Within MACE-MPA-0 (machine-learned potential), AgCuTi4 [P4/mmm, No. 123] is found to have a cell volume per atom of 16 A^3/atom.
CaLiSb [Pnma, No. 62] was studied in HSE06 + spin-orbit coupling, where its intrinsic Seebeck coefficient along the a axis at 600 K equals 660 uV/K, its intrinsic Seebeck coefficient along the a axis at 900 K equals 422 uV/K, its intrinsic Seebeck coefficient along the b axis at 600 K equals -328 uV/K and its intrinsic Seebeck coefficient along the b axis at 900 K equals -217 uV/K.
A (10-10) slab of TaBiSrO6 [P-31c, No. 163] (terminated by Bi (out of BiTa), with a half layer of O, a half layer of O, Ta (out of BiTa) and Sr2O4 beneath) was studied in r²SCAN, where its scalar surface stress ½ Tr f (positive if tensile) equals 0.5 N/m.
Co2LuLaSi2 [Imma, No. 74] (ε_[100] = -1.2%, uniaxial) was studied in GGA-PBEsol, where its lowest zone-center optical phonon frequency (negative if imaginary) equals 88.78 cm^-1.